r²SCAN run on Cs2K2TeO5 (P42/mnm, tetragonal) finished: vib. entropy (50 K) = 49 J/(mol K), vib. entropy (100 K) = 122 J/(mol K), vib. entropy (200 K) = 232 J/(mol K), vib. entropy (298 K) = 312 J/(mol K), vib. entropy (600 K) = 470 J/(mol K), vib. entropy (1000 K) = 594 J/(mol K)
r²SCAN run on penroseite (NiSe2) finished: vib. entropy (50 K) = 7.5 J/(mol K), vib. entropy (100 K) = 31.5 J/(mol K), vib. entropy (200 K) = 72.0 J/(mol K), vib. entropy (298 K) = 99.6 J/(mol K), vib. entropy (600 K) = 150.3 J/(mol K), vib. entropy (1000 K) = 188.4 J/(mol K) [experiment: standard entropy 24.74 cal/(mol K) (298 K)]
r²SCAN run on Y2ScSbO7 (Imma, orthorhombic) finished: vib. entropy (50 K) = 12 J/(mol K), vib. entropy (100 K) = 50 J/(mol K), vib. entropy (200 K) = 136 J/(mol K), vib. entropy (298 K) = 212 J/(mol K), vib. entropy (600 K) = 377 J/(mol K), vib. entropy (1000 K) = 510 J/(mol K)
r²SCAN run on La2CuZnAs2O2 (P-4m2, tetragonal) finished: vib. entropy (50 K) = 32.0 J/(mol K), vib. entropy (100 K) = 93.6 J/(mol K), vib. entropy (200 K) = 193.6 J/(mol K), vib. entropy (298 K) = 263.2 J/(mol K), vib. entropy (600 K) = 395.2 J/(mol K), vib. entropy (1000 K) = 496.0 J/(mol K)
r2SCAN+U run on Mn2FeSbO6 (P21/c, monoclinic) finished: vib. entropy (50 K) = 11 J/(mol K), vib. entropy (100 K) = 47 J/(mol K), vib. entropy (200 K) = 129 J/(mol K), vib. entropy (298 K) = 199 J/(mol K), vib. entropy (600 K) = 351 J/(mol K), vib. entropy (1000 K) = 473 J/(mol K)
r²SCAN run on Ti2InN MAX phase finished: vib. entropy (50 K) = 5.6 J/(mol K), vib. entropy (100 K) = 23.6 J/(mol K), vib. entropy (200 K) = 61.6 J/(mol K), vib. entropy (298 K) = 92.4 J/(mol K), vib. entropy (600 K) = 155.2 J/(mol K), vib. entropy (1000 K) = 204.4 J/(mol K)
r²SCAN run on Ag2B2Se3S (C2) finished: vib. entropy (50 K) = 40.0 J/(mol K), vib. entropy (100 K) = 96.0 J/(mol K), vib. entropy (200 K) = 184.0 J/(mol K), vib. entropy (298 K) = 248.0 J/(mol K), vib. entropy (600 K) = 375.2 J/(mol K), vib. entropy (1000 K) = 474.4 J/(mol K)
r²SCAN run on BaZnBe2(BO3)2F2 (P-3) finished: vib. entropy (50 K) = 13 J/(mol K), vib. entropy (100 K) = 52 J/(mol K), vib. entropy (200 K) = 139 J/(mol K), vib. entropy (298 K) = 216 J/(mol K), vib. entropy (600 K) = 399 J/(mol K), vib. entropy (1000 K) = 559 J/(mol K)
r2SCAN+rVV10 run on Sr3As2 (P-3m1, trigonal) finished: vib. entropy (50 K) = 35.0 J/(mol K), vib. entropy (100 K) = 90.5 J/(mol K), vib. entropy (200 K) = 166.5 J/(mol K), vib. entropy (298 K) = 214.0 J/(mol K), vib. entropy (600 K) = 300.0 J/(mol K), vib. entropy (1000 K) = 363.5 J/(mol K)
r2SCAN+rVV10 run on Rb2SnSbH (P21/m, monoclinic) finished: vib. entropy (50 K) = 50.5 J/(mol K), vib. entropy (100 K) = 105.0 J/(mol K), vib. entropy (200 K) = 171.0 J/(mol K), vib. entropy (298 K) = 213.0 J/(mol K), vib. entropy (600 K) = 292.0 J/(mol K), vib. entropy (1000 K) = 353.0 J/(mol K)
r2SCAN+rVV10 run on TlHgCl3 (Pnma, orthorhombic) finished: vib. entropy (50 K) = 58.0 J/(mol K), vib. entropy (100 K) = 117.0 J/(mol K), vib. entropy (200 K) = 193.0 J/(mol K), vib. entropy (298 K) = 240.5 J/(mol K), vib. entropy (600 K) = 326.0 J/(mol K), vib. entropy (1000 K) = 389.5 J/(mol K)
r²SCAN run on bixbyite In2O3 (Ia-3, cubic) finished: vib. entropy (50 K) = 6.0 J/(mol K), vib. entropy (100 K) = 24.5 J/(mol K), vib. entropy (200 K) = 66.0 J/(mol K), vib. entropy (298 K) = 102.0 J/(mol K), vib. entropy (600 K) = 179.0 J/(mol K), vib. entropy (1000 K) = 240.0 J/(mol K) [experiment: standard entropy 25.8 cal/(mol K) (298 K)]
r²SCAN run on ordered In0.75Ga0.25N (Cm, monoclinic) finished: vib. entropy (50 K) = 3.4 J/(mol K), vib. entropy (100 K) = 12.0 J/(mol K), vib. entropy (200 K) = 28.4 J/(mol K), vib. entropy (298 K) = 42.0 J/(mol K), vib. entropy (600 K) = 72.0 J/(mol K), vib. entropy (1000 K) = 96.4 J/(mol K)
r²SCAN run on BaCa(HPO4)2 (P21/c, monoclinic) finished: vib. entropy (50 K) = 21 J/(mol K), vib. entropy (100 K) = 70 J/(mol K), vib. entropy (200 K) = 162 J/(mol K), vib. entropy (298 K) = 238 J/(mol K), vib. entropy (600 K) = 412 J/(mol K), vib. entropy (1000 K) = 566 J/(mol K)
r²SCAN run on hexagonal close-packed Al finished: vib. entropy (50 K) = 1.1 J/(mol K), vib. entropy (100 K) = 6.0 J/(mol K), vib. entropy (200 K) = 17.3 J/(mol K), vib. entropy (298 K) = 25.8 J/(mol K), vib. entropy (600 K) = 42.3 J/(mol K), vib. entropy (1000 K) = 54.9 J/(mol K) [experiment: Al (Fm-3m): standard entropy 28.33 J/(mol K) (298.15 K)]
r²SCAN run on FeSeS (P21/c) finished: vib. entropy (50 K) = 1.8 J/(mol K), vib. entropy (100 K) = 12.3 J/(mol K), vib. entropy (200 K) = 41.1 J/(mol K), vib. entropy (298 K) = 65.1 J/(mol K), vib. entropy (600 K) = 113.7 J/(mol K), vib. entropy (1000 K) = 150.9 J/(mol K)
r2SCAN+rVV10 run on MgGa2Te4 (R-3m, rhombohedral) finished: vib. entropy (50 K) = 51.8 J/(mol K), vib. entropy (100 K) = 122.5 J/(mol K), vib. entropy (200 K) = 223.3 J/(mol K), vib. entropy (298 K) = 288.4 J/(mol K), vib. entropy (600 K) = 407.4 J/(mol K), vib. entropy (1000 K) = 496.3 J/(mol K)
r²SCAN run on β-ZnP2O6 finished: vib. entropy (50 K) = 18.0 J/(mol K), vib. entropy (100 K) = 49.5 J/(mol K), vib. entropy (200 K) = 109.8 J/(mol K), vib. entropy (298 K) = 160.2 J/(mol K), vib. entropy (600 K) = 278.1 J/(mol K), vib. entropy (1000 K) = 380.7 J/(mol K)
r2SCAN+U run on NiAsO4 (I41md, tetragonal) finished: vib. entropy (50 K) = 2.4 J/(mol K), vib. entropy (100 K) = 14.4 J/(mol K), vib. entropy (200 K) = 51.0 J/(mol K), vib. entropy (298 K) = 87.6 J/(mol K), vib. entropy (600 K) = 173.4 J/(mol K), vib. entropy (1000 K) = 244.8 J/(mol K)
r²SCAN run on NbSb2 (C2/m, monoclinic) finished: vib. entropy (50 K) = 9.0 J/(mol K), vib. entropy (100 K) = 34.2 J/(mol K), vib. entropy (200 K) = 75.6 J/(mol K), vib. entropy (298 K) = 103.5 J/(mol K), vib. entropy (600 K) = 154.2 J/(mol K), vib. entropy (1000 K) = 192.3 J/(mol K)
r2SCAN+U run on Fe4O3F5 (Cmcm, orthorhombic) finished: vib. entropy (50 K) = 11 J/(mol K), vib. entropy (100 K) = 54 J/(mol K), vib. entropy (200 K) = 160 J/(mol K), vib. entropy (298 K) = 250 J/(mol K), vib. entropy (600 K) = 436 J/(mol K), vib. entropy (1000 K) = 583 J/(mol K)
r2SCAN+rVV10 run on AgMgGaSe3 (Cm, monoclinic) finished: vib. entropy (50 K) = 40.8 J/(mol K), vib. entropy (100 K) = 94.2 J/(mol K), vib. entropy (200 K) = 174.6 J/(mol K), vib. entropy (298 K) = 229.2 J/(mol K), vib. entropy (600 K) = 330.6 J/(mol K), vib. entropy (1000 K) = 406.2 J/(mol K)
r2SCAN+U+rVV10 run on NiSb2F12 (P-1, triclinic) finished: vib. entropy (50 K) = 32 J/(mol K), vib. entropy (100 K) = 102 J/(mol K), vib. entropy (200 K) = 240 J/(mol K), vib. entropy (298 K) = 350 J/(mol K), vib. entropy (600 K) = 580 J/(mol K), vib. entropy (1000 K) = 764 J/(mol K)
r2SCAN+U run on Ba3Fe2O6 (I4/mmm, tetragonal) finished: vib. entropy (50 K) = 22 J/(mol K), vib. entropy (100 K) = 78 J/(mol K), vib. entropy (200 K) = 190 J/(mol K), vib. entropy (298 K) = 278 J/(mol K), vib. entropy (600 K) = 453 J/(mol K), vib. entropy (1000 K) = 590 J/(mol K)
r2SCAN+rVV10 run on PbHfS3 (Pnma, orthorhombic) finished: vib. entropy (50 K) = 30.5 J/(mol K), vib. entropy (100 K) = 69.0 J/(mol K), vib. entropy (200 K) = 132.5 J/(mol K), vib. entropy (298 K) = 176.5 J/(mol K), vib. entropy (600 K) = 260.0 J/(mol K), vib. entropy (1000 K) = 323.0 J/(mol K)
r2SCAN+U run on Bi2ZnMnO6 (R3) finished: vib. entropy (50 K) = 24 J/(mol K), vib. entropy (100 K) = 70 J/(mol K), vib. entropy (200 K) = 159 J/(mol K), vib. entropy (298 K) = 234 J/(mol K), vib. entropy (600 K) = 389 J/(mol K), vib. entropy (1000 K) = 512 J/(mol K)
r2SCAN+rVV10 run on C12H8CdN10S2 (Aea2, orthorhombic) finished: vib. entropy (50 K) = 69 J/(mol K), vib. entropy (100 K) = 172 J/(mol K), vib. entropy (200 K) = 327 J/(mol K), vib. entropy (298 K) = 452 J/(mol K), vib. entropy (600 K) = 772 J/(mol K), vib. entropy (1000 K) = 1089 J/(mol K)
r²SCAN run on Zr9Ni2P4 (P4/mbm) finished: vib. entropy (50 K) = 27 J/(mol K), vib. entropy (100 K) = 122 J/(mol K), vib. entropy (200 K) = 306 J/(mol K), vib. entropy (298 K) = 438 J/(mol K), vib. entropy (600 K) = 688 J/(mol K), vib. entropy (1000 K) = 876 J/(mol K)
r²SCAN run on CsV3O8 (P21/m, monoclinic) finished: vib. entropy (50 K) = 30 J/(mol K), vib. entropy (100 K) = 78 J/(mol K), vib. entropy (200 K) = 173 J/(mol K), vib. entropy (298 K) = 252 J/(mol K), vib. entropy (600 K) = 425 J/(mol K), vib. entropy (1000 K) = 568 J/(mol K)
r²SCAN run on Zn2GeSiP4 (I-4, tetragonal) finished: vib. entropy (50 K) = 14.4 J/(mol K), vib. entropy (100 K) = 53.6 J/(mol K), vib. entropy (200 K) = 132.8 J/(mol K), vib. entropy (298 K) = 196.0 J/(mol K), vib. entropy (600 K) = 323.2 J/(mol K), vib. entropy (1000 K) = 423.2 J/(mol K)
r2SCAN+rVV10 run on UH12C8O6 (P-1, triclinic) finished: vib. entropy (50 K) = 30 J/(mol K), vib. entropy (100 K) = 92 J/(mol K), vib. entropy (200 K) = 202 J/(mol K), vib. entropy (298 K) = 294 J/(mol K), vib. entropy (600 K) = 529 J/(mol K), vib. entropy (1000 K) = 772 J/(mol K)
r2SCAN+rVV10 run on SrCaCdP2 (Cmc21, orthorhombic) finished: vib. entropy (50 K) = 18.0 J/(mol K), vib. entropy (100 K) = 57.0 J/(mol K), vib. entropy (200 K) = 122.0 J/(mol K), vib. entropy (298 K) = 167.0 J/(mol K), vib. entropy (600 K) = 251.5 J/(mol K), vib. entropy (1000 K) = 314.5 J/(mol K)